Crystal  Symmetry  Functional  Remark  Result
Ti3NbN4  I4/mmm  CHGNet 0.3.0 (machine-learned potential)  -  volume of the unit cell 159.4 Å³; number of atoms in the cell 16; volume per atom 9.960 Å³
Nd1 Ni2 Sb2  P4/nmm, tetragonal  r²SCAN  -  volume of the unit cell 199.4 Å³; number of atoms in the cell 10; volume per atom 19.94 Å³
Be3 Gd2 Sb3 Zn3  P$\bar{6}$2m, hexagonal  PBE+U  -  volume of the unit cell (11 atoms) 219.3 Å³
N2 Si1 Zn1  R3m, rhombohedral  GGA-PBEsol  -  volume of the unit cell (hexagonal axes) 125.1 Å³; number of formula units Z 3
Ag2 Nb13 S24  P3m1, trigonal  r²SCAN  -  volume of the unit cell 798.3 Å³; number of formula units Z 1
Br6 K2 V1  C2/m, monoclinic  r²SCAN  -  volume of the unit cell 554.2 Å³; number of atoms in the cell 18; volume per atom 30.79 Å³
Pb3 S3 Se2 Zn2  Cm, monoclinic  PET-OMat-S (machine-learned potential)  -  volume of the unit cell (20 atoms) 563.0 Å³
K1 Ru4 Sb12  Im$\bar{3}$, cubic  r²SCAN  -  volume of the unit cell (34 atoms) 822.5 Å³
Ag1 Ru3  Pm$\bar{3}$m, cubic  r²SCAN  doubtful  volume of the unit cell (4 atoms) 58.90 Å³; volume per atom 14.73 Å³
Nb2 O5  C2, monoclinic  r²SCAN  -  volume of the unit cell (14 atoms) 158.9 Å³; volume per atom 11.35 Å³
ε-Ag$_{3}$Sn  Pmmn, orthorhombic  PET-MAD-S 1.6 (machine-learned potential)  -  volume of the unit cell 150.9 Å³; number of formula units Z 2
As2 Ge1 Hg2 P2 Sn1  C2, monoclinic  MS-B86bl  -  volume of the unit cell 410.1 Å³; number of formula units Z 2
Co1 Pd1 Sc1 Sn1  P4/nmm, tetragonal  GGA-PBEsol  -  volume of the unit cell 125.9 Å³; number of formula units Z 2
C6 Ca1 Fe1 N6 Rb2  Fm$\bar{3}$m, cubic  r²SCAN  -  volume of the unit cell 1281 Å³; number of atoms in the cell 64
Ac1 O4 Ta1  P2$_{1}$/c, monoclinic  r²SCAN  -  volume of the unit cell 373.4 Å³; number of formula units Z 4
C1 N1 Nb1 Ru1  R3m, rhombohedral  LDA  -  volume of the unit cell (hexagonal axes) 123.9 Å³; number of formula units Z 3; volume per atom 10.33 Å³
Pb2 S5 Se1 Zn4  R3m, rhombohedral  vdW-DF-cx  -  volume of the unit cell (hexagonal axes) 889.1 Å³; number of formula units Z 3
Cd1 Pb4 Te5  C2/m, monoclinic  r²SCAN  -  volume of the unit cell 668.6 Å³; number of formula units Z 2
Cd2 Hg6 S5 Te3  P3m1, trigonal  r²SCAN  -  volume of the unit cell (16 atoms) 469.8 Å³
Au3Ag4Zn2In3  P3m1  GGA-PBEsol  -  volume of the unit cell (Z = 1) 216.0 Å³
CuAuSn6  R-3  SevenNet-l3i5 (machine-learned potential)  -  volume of the unit cell (hexagonal axes, Z = 3) 608.5 Å³
Ag1 Au1 Cl6  P312, trigonal  MACE-MPA-0 (machine-learned potential)  -  volume of the unit cell (8 atoms) 196.1 Å³
Fe1 Ge1 K2 Te4  C2, monoclinic  r²SCAN  -  volume of the unit cell (Z = 2) 585.3 Å³; volume per atom 36.58 Å³
S4 Sc3  C2/m, monoclinic  GGA-PBEsol  -  volume of the unit cell (Z = 2) 270.9 Å³; volume per atom 19.35 Å³